Task: estimate the r2SCAN+U result for RbU3O9 (space group Cmmm).
Answer: magnetization M 0.00 μ_B/atom

Q: What does DFT-r2SCAN give for TiTaPd6 (space group P4/mmm)?
A: The magnetization M is 0.00 μ_B/atom.

Q: What does vdW-DF2 give for Sr2LaFeO6 (space group Fm-3m) (remark: not the ground state)?
A: The magnetization M is 0.30 μ_B/atom.

Task: estimate the revTPSS result for CaNiGe (space group P4/nmm).
Answer: magnetization M 0.00 μ_B/atom

Task: estimate the DFT-r2SCAN result for Fe2Sn3 (space group P-4c2).
Answer: magnetization M 0.00 μ_B/atom

Q: What does vdW-DF-C09 give for Na2MnF6 (space group P-31m)?
A: The magnetization M is 0.33 μ_B/atom.

Task: estimate the r2SCAN+rVV10 result for V4Nb2MoWS16 (space group Amm2).
Answer: magnetization M 0.17 μ_B/atom

Task: estimate the DFT-r2SCAN result for MoNi14Rh (space group Amm2).
Answer: magnetization M 0.56 μ_B/atom

Q: What does DFT-r2SCAN give for Rb3CaCu2F9 (space group P-3m1)?
A: The magnetization M is 0.13 μ_B/atom.

Q: What does DFT-r2SCAN give for Li2Mn2TiSe6 (space group P-31m)?
A: The magnetization M is 0.73 μ_B/atom.

Task: estimate the DFT-r2SCAN result for Ni2Pd (space group I4/mmm).
Answer: magnetization M 0.61 μ_B/atom

Q: What does DFT-r2SCAN give for Mg4Zn7O11 (space group R-3m)?
A: The magnetization M is 0.00 μ_B/atom.

Q: What does DFT-r2SCAN give for MnGaSn (space group P4/nmm)?
A: The magnetization M is 0.00 μ_B/atom.

Task: estimate the r2SCAN+SOC result for CaMnO2 (space group P4/mmm) ((1,1) superlattice) (remark: not the ground state).
Answer: magnetization M 1.25 μ_B/atom

Task: estimate the MS-B86bl result for Mn3CoRuGe3 (space group P6_322).
Answer: magnetization M 1.29 μ_B/atom

Q: What does DFT-HSE06 give for orthorhombic YFeO3 (space group Pnma) (remark: in its own antiferromagnetic order)?
A: The magnetization M is 0.00 μ_B/atom.